Simulation summary

DFT-r2SCAN predicts that AgMnS4Sn (#74) has a conventional cell volume (28 atoms) of 587.4 Å³. DFT-r2SCAN gives AgNbO4Sr (#67) a unit cell volume (28 atoms) of 418.9 Å³.